Fdd2 Sr3As4(010) on Cmm2 V2MoO8(010) | r2SCAN+rVV10 | W$_{sep}$ 1.48 J m-2 | minimum distance across the interface d$_{min}$ 2.37 Å
rhombohedral Al$_2$O$_3$(0001)/RuTe$_2$(111) stack | r2SCAN+rVV10 | W$_{sep}$ 0.663 J m-2 | minimum distance across the interface d$_{min}$ 2.72 Å | interface dipole 0.523 eV